DFT results

PBE gives cubic IrLaCsO₆ in F4̄3m, no. 216 a unit cell volume (Z = 4) of 638.3 Å³. PBEsol gives tetragonal AuTi₂H₂ in I4/mmm, no. 139 a unit cell volume of 106.9 Å³, a number of formula units Z of 2 and a volume per atom of 10.69 Å³. PBEsol gives Mg3CuO4 in Pm-3m a cell volume (8 atoms) of 74.11 Å³. PBEsol predicts that triclinic Nb₃TaRu₄C₆ in P1, no. 1 has a unit cell volume of 163.1 Å³, a number of atoms in the cell of 14 and a volume per atom of 11.65 Å³. PET-MAD-S 1.6 (machine-learned potential) gives tetragonal AuPd₅Mg₄ in P4/mmm, no. 123 a unit-cell volume of 158.2 Å³ and a number of formula units Z of 1. SevenNet-l3i5+D3(BJ) (machine-learned potential) predicts that monoclinic GeSi₃O₈ in C2, no. 5 has a unit-cell volume of 337.3 Å³, a number of formula units Z of 2 and a volume per atom of 14.06 Å³. SevenNet-l3i5 (machine-learned potential) predicts that rhombohedral TiWC in R3m, no. 160 has a unit-cell volume (hexagonal axes, 9 atoms) of 113.7 Å³ and a volume per atom of 12.63 Å³. HSE06 predicts that triclinic Mn₄Cu₇KGe₄Se₁₆ in P1, no. 1 has a unit cell volume (32 atoms) of 756.8 Å³ and a volume per atom of 23.65 Å³. r²SCAN gives orthorhombic Zn₂CaO₃ in Amm2, no. 38 a volume of the unit cell of 1953 Å³, a number of atoms in the cell of 156 and a volume per atom of 12.52 Å³. r²SCAN gives Ni13Pt8Si2B6 in Fm-3m a cell volume V of 1289 Å³ and a number of atoms in the cell of 116. PBEsol gives trigonal barium aluminosilicate (BaAl₂Si₂O₈) in P3̄, no. 147 a unit cell volume of 189.6 Å³, a number of formula units Z of 1 and a volume per atom of 14.59 Å³. r²SCAN gives monoclinic Sn₃Sc₄S₁₂ in P2/m, no. 10 a volume of the conventional unit cell of 435.1 Å³, a number of atoms in the cell of 19 and a volume per atom of 22.90 Å³. HSE06 gives orthorhombic ordered PbS₀.₄Se₀.₆ in Immm, no. 71 a unit cell volume (20 atoms) of 565.2 Å³. r²SCAN predicts that hexagonal GaMgSc in P6₃/mmc, no. 194 has a unit cell volume of 115.1 Å³ and a number of atoms in the cell of 6. r²SCAN predicts that tetragonal Cu₂YLa₂O₄Se₂ in I4/mmm, no. 139 has a unit cell volume of 386.3 Å³ and a number of atoms in the cell of 22. SevenNet-0 (machine-learned potential) predicts that tetragonal Fe₂Li₂PAs in P4mm, no. 99 has a cell volume of 86.89 Å³, a number of formula units Z of 1 and a volume per atom of 14.48 Å³. LDA gives Ba2TiSnO6 in P4/mmm a unit cell volume of 130.4 Å³, a number of formula units Z of 1 and a volume per atom of 13.04 Å³. r2SCAN+rVV10 gives triclinic C₂₈H₂₆N₄O₄ in P1̄, no. 2 a volume of the unit cell (62 atoms) of 590.2 Å³. PBEsol predicts that triclinic Si₃GeCSn in P1, no. 1 has a unit cell volume of 223.5 Å³ and a number of formula units Z of 2. rev-vdW-DF2 gives orthorhombic SrTlBr₃ in Cmcm, no. 63 a unit-cell volume of 701.8 Å³ and a number of atoms in the cell of 20. PBEsol gives monoclinic Ru₃Ba₂O₁₀ in C2/m, no. 12 a conventional cell volume (30 atoms) of 413.4 Å³. PET-OMAD-S+D3(BJ) (machine-learned potential) predicts that trigonal ordered InSe₀.₅S₀.₅ in P3̄m1, no. 164 has a unit cell volume (8 atoms) of 208.5 Å³ and a volume per atom of 26.07 Å³. r²SCAN predicts that tetragonal NiPtFeMn in P4mm, no. 99 has a unit cell volume (Z = 1) of 52.79 Å³. PBEsol gives monoclinic ZnMgCd₄Se₅Te in Cm, no. 8 a unit-cell volume of 667.1 Å³ and a number of formula units Z of 2. r²SCAN predicts that monoclinic Th₃CeO₈ in C2/m, no. 12 has a cell volume V (Z = 12) of 2066 Å³. PET-OMat-S (machine-learned potential) gives monoclinic Sn₂NiCu₃Ag₂ in Pm, no. 6 a cell volume V of 126.7 Å³, a number of atoms in the cell of 8 and a volume per atom of 15.84 Å³. PBEsol gives rhombohedral Sn₆AuCo₃ in R3̄m, no. 166 a volume of the conventional unit cell (hexagonal axes, 30 atoms) of 571.4 Å³. r²SCAN gives rhombohedral Ga₂Zn₇Sc₃ in R3̄m, no. 166 a cell volume V (hexagonal axes, Z = 3) of 590.0 Å³. PET-OMAD-S (machine-learned potential) gives SnGeSi4As8 in Pm a unit cell volume of 340.0 Å³, a number of atoms in the cell of 14 and a volume per atom of 24.28 Å³. r²SCAN gives tetragonal RbSiTe₂ in I4/mcm, no. 140 a volume of the unit cell (16 atoms) of 546.5 Å³. vdW-DF-cx gives triclinic NbTlI₃Br₂Cl in P1, no. 1 a unit cell volume of 288.5 Å³, a number of formula units Z of 1 and a volume per atom of 36.06 Å³. r2SCAN+rVV10 gives monoclinic SnHfSeTe₃ in Pm, no. 6 a unit cell volume of 187.3 Å³ and a number of formula units Z of 1.